DFT results

We ran r2SCAN+rVV10 on La2YAs3 (space group I4/mmm) and found that its sunlight absorbed by an opaque piece is 64 %, its daylight through a 10 nm film is 45 %, its width of hyperbolic range is 0.00 eV and its mean interband ε2 from 800 to 2500 nm is 8.9.

When RbPbMoO5 (space group C2/c) is calculated with r²SCAN, the sunlight absorbed by an opaque piece is 71 %, the daylight through a 10 nm film is 95 %, the width of hyperbolic range is 1.70 eV and the mean interband ε2 from 800 to 2500 nm is 0.67.